Simulation summary

We ran r²SCAN+rVV10 on C20H18Cl4N8Pd2 (space group #2) and found that its distance to the next valence band is 0.04 eV.

When Mg3PdAu2 (space group #123) is calculated with r2SCAN, the volume is 17 Å³/atom.

When Y2S2Se (space group #71) is calculated with HSE03, the calculated band gap is 2.6 eV.

We ran r2SCAN on AlTa3S6 (space group #193) and found that its resistivity times mean free path along worst axis is 685 ×10⁻¹⁶ Ω m².

We ran r2SCAN on ullmannite-type IrSbSe and found that its bulk over shear modulus is 1.58, its longitudinal sound speed is 4.93 km/s, its transverse sound speed is 2.89 km/s, its mean sound speed is 3.20 km/s, its Debye temperature is 351 K and its minimum lattice thermal conductivity is 0.80 W/(m K).

We ran r²SCAN+D4 on ErCl2 (space group #160) (remark: 4f moments left out) and found that its largest atomic moment is 0.29 μB, its magnetisation is 0.00 T and its lead of parallel spins over the best other order is -4 meV per magnetic atom.

When SbSe6IF6 (space group #13) is calculated with r²SCAN+rVV10, the energy above hull is 0.0 meV/atom, the cohesive energy is 3.12 eV/atom, the density is 4.34 g/cm³ and the formation energy with spin-orbit coupling is -1.279 eV/atom.

When Ba2CuTe4 (space group #115) is calculated with r2SCAN, the shear modulus is 21 GPa and the Young's modulus is 53 GPa.